Calculated properties

Crystal, Space group, Theory, Remark, Result
P2Si2O9/silicon gate stack, -, r2SCAN with hybrid band edges, a learned potential made the glass; this method failed its lab check, CBO (P2Si2O9 minus Si) 2.805 eV; VBO (barrier for holes from Si into P2Si2O9) 5.279 eV
Mn3PS8, "R-3m, No. 166", r2SCAN+rVV10, -, mean Mn on-site force constant 227 N/m; mean P on-site force constant 176 N/m; mean S on-site force constant 145 N/m